Calculated properties

Task: estimate the DFT-r2SCAN result for Ga$_4$Ta$_2$Y (#139).
Answer: formation energy -0.47 eV atom⁻¹

Experimentally, TlHgAsS3 (christite, P21/c) has a density of 6.2 g/cm³ (synthetic).
Q: What does r2SCAN+rVV10 give for TlHgAsS3 (Cmce)?
A: The formation energy relative to the convex hull is 1 meV per atom, the E$_{coh}$ is 2.86 eV atom⁻¹, the crystal density is 6.36 g/cm^3 and the formation enthalpy with spin-orbit coupling is -0.275 eV atom⁻¹.

Task: estimate the DFT-r2SCAN result for Sc2Rh3Ge5 (C2/c).
Answer: bulk modulus B$_0$ 138 GPa

Task: estimate the r2SCAN+U result for cubic caesium manganese fluoride.
Answer: phonon free energy at 50 K 35 meV per atom, phonon free energy at 100 K 32 meV per atom, phonon free energy at 200 K 15 meV per atom, phonon free energy at 298 K -12 meV per atom, phonon free energy at 600 K -138 meV per atom and phonon free energy at 1000 K -364 meV per atom

Q: What does PET-OMat-S (machine-learned potential) give for CaMgC3 (Pmn21)?
A: The formation energy is -0.03 eV atom⁻¹.

Task: estimate the DFT-r2SCAN result for a neutral oxygen vacancy (V$_{\mathrm{O}}$) in Ba$_3$Nb$_{16}$O$_{23}$ (#65) (under O-rich conditions, 4j site with fractional coordinates 0, 0.1, 0.5).
Answer: formation energy before geometry optimization 5.60 eV and change in total magnetic moment 0.0 μ_B

Task: estimate the DFT-r2SCAN result for B$_3$LaMo (#11).
Answer: nearest-neighbour spacing d(B–B) 1.75 angstrom, minimum molybdenum–boron bond distance d$_{min}$ 2.32 angstrom and minimum lanthanum–boron bond distance d$_{min}$ 2.74 angstrom

Q: What does DFT-r2SCAN give for Ca2TiO4 (I4/mmm)?
A: The high-frequency dielectric constant is 4.63, the refractive index is 2.15, the optical birefringence is 0.019, the normal-incidence reflectance below the band gap is 0.134, the electronic polarizability α$_e$ is 11.3 Å³ per formula unit and the maximum polar LO phonon wavenumber is 824 cm^-1.